Computed values

r²SCAN predicts that tetragonal Y₅Pd₂As (I4/mcm, tetragonal) has a K0 of 72 GPa.

r²SCAN gives Na3Fe2RhAs3 (Pmmn) a K0 of 49 GPa.